Simulation summary

DD-r²SCANH with spin-orbit coupling run on Nb3SeI3Cl4 (P3m1) finished: excess of the least direct gap over the band gap by DD-r2SCANH = 0.05 eV